Calculated properties

- CuSbTe₂ in R3̄m: r²SCAN+rVV10 energy above hull 92 meV/atom, cohesive energy 3.00 eV/atom, states at Fermi level 0.33 per eV per atom, unenhanced Sommerfeld coefficient 3.08 mJ/(mol K²), density 7.27 g/cm³, formation energy with spin-orbit coupling -0.005 eV/atom
- In₄PdY in Cmcm: r²SCAN energy above hull 35 meV/atom, cohesive energy 3.51 eV/atom, states at Fermi level 0.26 per eV per atom, unenhanced Sommerfeld coefficient 3.66 mJ/(mol K²), density 7.89 g/cm³
- Ag₂IrSn₈ in P1̄: r²SCAN energy above hull 132 meV/atom, cohesive energy 3.49 eV/atom, states at Fermi level 0.40 per eV per atom, unenhanced Sommerfeld coefficient 10.4 mJ/(mol K²), density 7.94 g/cm³, formation energy with spin-orbit coupling 0.056 eV/atom
- InSe₈Ti₅ in C2/m: r²SCAN energy above hull 11 meV/atom, cohesive energy 4.54 eV/atom, states at Fermi level 0.36 per eV per atom, unenhanced Sommerfeld coefficient 11.9 mJ/(mol K²), density 5.40 g/cm³
- Nb₄TiV in P1̄: r²SCAN energy above hull 69 meV/atom, cohesive energy 5.79 eV/atom, states at Fermi level 1.32 per eV per atom, unenhanced Sommerfeld coefficient 18.66 mJ/(mol K²), density 7.53 g/cm³
- Ag₂Te in P2₁2₁2₁: r²SCAN energy above hull 8 meV/atom, cohesive energy 2.76 eV/atom, states at Fermi level 0.013 per eV per atom, unenhanced Sommerfeld coefficient 0.09 mJ/(mol K²), density 8.22 g/cm³, formation energy with spin-orbit coupling -0.090 eV/atom [experimental value: Ag2Te (P21/c): cohesive energy 2.82 eV per atom (heats of formation), formation enthalpy -36 kJ/mol, or -0.124 eV/atom (298.15 K); Ag2Te (orthorhombic): density 8.4 g/cm³ (298 K)]
- Br₅PuTh in P2₁/m: r²SCAN+rVV10 energy above hull 39 meV/atom, cohesive energy 4.31 eV/atom, states at Fermi level 0.51 per eV per atom, unenhanced Sommerfeld coefficient 8.47 mJ/(mol K²), density 6.93 g/cm³, formation energy with spin-orbit coupling -1.782 eV/atom
- Nb3Ru4Zn in I4/mmm: r²SCAN energy above hull 0.0 meV/atom, cohesive energy 6.11 eV/atom, states at Fermi level 0.43 per eV per atom, unenhanced Sommerfeld coefficient 8.08 mJ/(mol K²), density 10.27 g/cm³